Computed values

Compound  Symmetry  Method  Result
La3Cu2Si4  C2/m  r²SCAN  unscreened Drude plasma frequency ħω_p 2.80 eV; smallest eigenvalue of the unscreened plasma frequency tensor 1.74 eV; lowest plasmon frequency 13.86 eV; αs (opaque sample) 52 %; visible light transmittance of a 10 nm film 31 %; hyperbolic window width 0.00 eV
Sc2GeAs  R-3m, No. 166  r²SCAN  unscreened Drude plasma frequency ħω_p 4.29 eV; smallest eigenvalue of the unscreened plasma frequency tensor 2.66 eV; lowest plasmon frequency 16.76 eV; αs (opaque sample) 50 %; visible light transmittance of a 10 nm film 40 %; hyperbolic window width 0.00 eV
Y4Sb3Se  Cmmm  r2SCAN+rVV10  unscreened Drude plasma frequency ħω_p 3.62 eV; lowest plasmon frequency 0.96 eV; transparency window width above the plasmon energy 0.00 eV; αs (opaque sample) 63 %; visible light transmittance of a 10 nm film 39 %; hyperbolic window width 0.00 eV
In4Bi3 intermetallic  R-3, No. 148  r2SCAN+rVV10  unscreened Drude plasma frequency ħω_p 4.42 eV; smallest eigenvalue of the unscreened plasma frequency tensor 3.47 eV; lowest plasmon frequency 12.26 eV; quasi-static Q_LSPR (−ε1/ε2) at 633 nm 0.63; αs (opaque sample) 25 %; visible light transmittance of a 10 nm film 13 %
lanthanum yttrium hafnium nitride La2YHfN4  P2/m, No. 10  r²SCAN  unscreened Drude plasma frequency ħω_p 4.31 eV; smallest eigenvalue of the unscreened plasma frequency tensor 4.18 eV; lowest plasmon frequency 1.50 eV; transparency window width above the plasmon energy 0.35 eV; αs (opaque sample) 59 %; visible light transmittance of a 10 nm film 69 %
Hf2Ti3TaN6  C2/m  r²SCAN  unscreened Drude plasma frequency ħω_p 7.07 eV; smallest eigenvalue of the unscreened plasma frequency tensor 6.65 eV; lowest plasmon frequency 15.65 eV; quasi-static Q_LSPR (−ε1/ε2) at 633 nm 3.5; αs (opaque sample) 19 %; visible light transmittance of a 10 nm film 57 %
LaYIrPd intermetallic  F-43m, No. 216  r²SCAN  unscreened Drude plasma frequency ħω_p 5.05 eV; lowest plasmon frequency 11.17 eV; quasi-static Q_LSPR (−ε1/ε2) at 633 nm 0.06; αs (opaque sample) 44 %; visible light transmittance of a 10 nm film 32 %; mean interband ε″ (800–2500 nm) 21
barium magnesium germanide BaMg2Ge  P4/nmm, No. 129  r²SCAN  unscreened Drude plasma frequency ħω_p 2.59 eV; smallest eigenvalue of the unscreened plasma frequency tensor 1.06 eV; lowest plasmon frequency 10.96 eV; αs (opaque sample) 50 %; visible light transmittance of a 10 nm film 22 %; hyperbolic window width 0.07 eV
titanium copper carbide Ti3CuC  Cmcm, No. 63  r²SCAN  unscreened Drude plasma frequency ħω_p 2.70 eV; smallest eigenvalue of the unscreened plasma frequency tensor 2.19 eV; lowest plasmon frequency 15.21 eV; quasi-static Q_LSPR (−ε1/ε2) at 633 nm 0.11; αs (opaque sample) 46 %; visible light transmittance of a 10 nm film 34 %
Hf3Cu4 intermetallic  I4/mmm, No. 139  r²SCAN  unscreened Drude plasma frequency ħω_p 3.92 eV; smallest eigenvalue of the unscreened plasma frequency tensor 2.25 eV; lowest plasmon frequency 15.70 eV; αs (opaque sample) 46 %; visible light transmittance of a 10 nm film 20 %; hyperbolic window width 0.00 eV
Rh3PtZn4 intermetallic  R-3m, No. 166  r²SCAN  unscreened Drude plasma frequency ħω_p 6.43 eV; smallest eigenvalue of the unscreened plasma frequency tensor 6.26 eV; lowest plasmon frequency 19.26 eV; quasi-static Q_LSPR (−ε1/ε2) at 633 nm 0.07; αs (opaque sample) 37 %; visible light transmittance of a 10 nm film 27 %
La5Co2Zn2 intermetallic  Cmce, No. 64  r²SCAN  unscreened Drude plasma frequency ħω_p 2.19 eV; lowest plasmon frequency 11.43 eV; quasi-static Q_LSPR (−ε1/ε2) at 633 nm 0.28; αs (opaque sample) 37 %; visible light transmittance of a 10 nm film 21 %; hyperbolic window width 0.00 eV
magnesium cobalt silicide MgCo3Si7  R-3c, No. 167  r²SCAN  unscreened Drude plasma frequency ħω_p 2.94 eV; smallest eigenvalue of the unscreened plasma frequency tensor 2.64 eV; lowest plasmon frequency 20.37 eV; αs (opaque sample) 49 %; visible light transmittance of a 10 nm film 17 %; hyperbolic window width 0.00 eV
tantalum iron boride TaFe3B2  P6/mmm, No. 191  r²SCAN  unscreened Drude plasma frequency ħω_p 3.15 eV; smallest eigenvalue of the unscreened plasma frequency tensor 2.93 eV; lowest plasmon frequency 8.45 eV; quasi-static Q_LSPR (−ε1/ε2) at 633 nm 0.00; αs (opaque sample) 39 %; visible light transmittance of a 10 nm film 22 %
hafnium nickel boride HfNi2B4  Immm, No. 71  r²SCAN  unscreened Drude plasma frequency ħω_p 3.67 eV; smallest eigenvalue of the unscreened plasma frequency tensor 3.29 eV; lowest plasmon frequency 21.61 eV; αs (opaque sample) 47 %; visible light transmittance of a 10 nm film 28 %; hyperbolic window width 0.00 eV
Mg6Ir2Au intermetallic  P-3m1, No. 164  r²SCAN  unscreened Drude plasma frequency ħω_p 4.78 eV; smallest eigenvalue of the unscreened plasma frequency tensor 4.35 eV; lowest plasmon frequency 13.29 eV; quasi-static Q_LSPR (−ε1/ε2) at 633 nm 0.28; αs (opaque sample) 37 %; visible light transmittance of a 10 nm film 28 %
lanthanum nickel silicide La3Ni4Si4  Immm, No. 71  r²SCAN  unscreened Drude plasma frequency ħω_p 3.28 eV; smallest eigenvalue of the unscreened plasma frequency tensor 2.77 eV; lowest plasmon frequency 14.54 eV; αs (opaque sample) 47 %; visible light transmittance of a 10 nm film 35 %; hyperbolic window width 0.00 eV
ScPd6Cu intermetallic  Fm-3m, No. 225  r²SCAN  unscreened Drude plasma frequency ħω_p 5.12 eV; lowest plasmon frequency 8.69 eV; quasi-static Q_LSPR (−ε1/ε2) at 633 nm 0.01; αs (opaque sample) 36 %; visible light transmittance of a 10 nm film 20 %; mean interband ε″ (800–2500 nm) 32
Y5Ru4Rh  P4/mmm  r²SCAN  unscreened Drude plasma frequency ħω_p 5.94 eV; smallest eigenvalue of the unscreened plasma frequency tensor 5.30 eV; lowest plasmon frequency 11.56 eV; quasi-static Q_LSPR (−ε1/ε2) at 633 nm 0.17; αs (opaque sample) 40 %; visible light transmittance of a 10 nm film 40 %
TiTa2Ir intermetallic  Ama2, No. 40  r²SCAN  unscreened Drude plasma frequency ħω_p 3.96 eV; smallest eigenvalue of the unscreened plasma frequency tensor 3.73 eV; lowest plasmon frequency 23.00 eV; quasi-static Q_LSPR (−ε1/ε2) at 633 nm 0.00; αs (opaque sample) 37 %; visible light transmittance of a 10 nm film 11 %
La2Au4ZnBi intermetallic  P-3m1, No. 164  r²SCAN  unscreened Drude plasma frequency ħω_p 3.40 eV; smallest eigenvalue of the unscreened plasma frequency tensor 2.40 eV; lowest plasmon frequency 11.99 eV; αs (opaque sample) 43 %; visible light transmittance of a 10 nm film 26 %; hyperbolic window width 0.00 eV
Y3InO  P63/mmc  r²SCAN  unscreened Drude plasma frequency ħω_p 2.72 eV; smallest eigenvalue of the unscreened plasma frequency tensor 2.51 eV; lowest plasmon frequency 9.34 eV; αs (opaque sample) 51 %; visible light transmittance of a 10 nm film 37 %; hyperbolic window width 0.00 eV
Mg13Al14 intermetallic  Im-3m, No. 229  r²SCAN  unscreened Drude plasma frequency ħω_p 7.11 eV; lowest plasmon frequency 13.55 eV; quasi-static Q_LSPR (−ε1/ε2) at 633 nm 2.5; αs (opaque sample) 10 %; visible light transmittance of a 10 nm film 14 %; mean interband ε″ (800–2500 nm) 68
Ir3AuBi8 intermetallic  R-3, No. 148  r2SCAN+rVV10  unscreened Drude plasma frequency ħω_p 2.91 eV; smallest eigenvalue of the unscreened plasma frequency tensor 2.83 eV; lowest plasmon frequency 15.75 eV; αs (opaque sample) 40 %; visible light transmittance of a 10 nm film 15 %; hyperbolic window width 0.00 eV
Y2ZnGa intermetallic  Fm-3m, No. 225  r²SCAN  unscreened Drude plasma frequency ħω_p 3.76 eV; lowest plasmon frequency 13.37 eV; onset of interband transitions 0.41 eV; αs (opaque sample) 45 %; visible light transmittance of a 10 nm film 19 %; mean interband ε″ (800–2500 nm) 20
Ni2RhZn6  P-3m1  r²SCAN  unscreened Drude plasma frequency ħω_p 5.37 eV; smallest eigenvalue of the unscreened plasma frequency tensor 4.60 eV; lowest plasmon frequency 13.46 eV; quasi-static Q_LSPR (−ε1/ε2) at 633 nm 0.25; αs (opaque sample) 36 %; visible light transmittance of a 10 nm film 27 %
CaLaNi4Ge2  P-6m2  r²SCAN  unscreened Drude plasma frequency ħω_p 5.12 eV; smallest eigenvalue of the unscreened plasma frequency tensor 2.02 eV; lowest plasmon frequency 13.22 eV; quasi-static Q_LSPR (−ε1/ε2) at 633 nm 0.15; αs (opaque sample) 42 %; visible light transmittance of a 10 nm film 38 %
Nb3W2Mo intermetallic  Cmmm, No. 65  r²SCAN  unscreened Drude plasma frequency ħω_p 7.71 eV; smallest eigenvalue of the unscreened plasma frequency tensor 7.51 eV; lowest plasmon frequency 12.11 eV; quasi-static Q_LSPR (−ε1/ε2) at 633 nm 0.23; αs (opaque sample) 33 %; visible light transmittance of a 10 nm film 21 %
AgZn5Al4 intermetallic  C2/m, No. 12  r²SCAN  unscreened Drude plasma frequency ħω_p 8.96 eV; smallest eigenvalue of the unscreened plasma frequency tensor 8.19 eV; lowest plasmon frequency 13.82 eV; quasi-static Q_LSPR (−ε1/ε2) at 633 nm 1.5; αs (opaque sample) 14 %; visible light transmittance of a 10 nm film 15 %
Y5MgGa4 intermetallic  P4/mmm, No. 123  r²SCAN  unscreened Drude plasma frequency ħω_p 3.14 eV; smallest eigenvalue of the unscreened plasma frequency tensor 2.42 eV; lowest plasmon frequency 13.35 eV; quasi-static Q_LSPR (−ε1/ε2) at 633 nm 0.13; αs (opaque sample) 39 %; visible light transmittance of a 10 nm film 17 %
MgRhCu2 intermetallic  P4/mmm, No. 123  r²SCAN  unscreened Drude plasma frequency ħω_p 5.60 eV; smallest eigenvalue of the unscreened plasma frequency tensor 5.34 eV; quasi-static Q_LSPR (−ε1/ε2) at 633 nm 0.14; αs (opaque sample) 38 %; visible light transmittance of a 10 nm film 24 %; hyperbolic window width 0.00 eV
BaAg2AsTe4  I222, No. 23  r2SCAN+rVV10  unscreened Drude plasma frequency ħω_p 2.17 eV; smallest eigenvalue of the unscreened plasma frequency tensor 1.97 eV; lowest plasmon frequency 12.85 eV; onset of interband transitions 0.45 eV; αs (opaque sample) 65 %; visible light transmittance of a 10 nm film 42 %